{"compound": "La2C2S", "space_group": "C2/c", "method": "DFT-r2SCAN", "bulk modulus [GPa]": 81}
{"compound": "Cu2InAlTe4", "space_group": "I-4", "system": "(101) surface plane, top layer Te, then In and, on the other side, top layer Cu, then Te", "method": "r2SCAN+rVV10", "γ_avg [J/m^2]": 0.53, "mean direction-averaged surface stress (tensile positive) [N/m]": 0.2}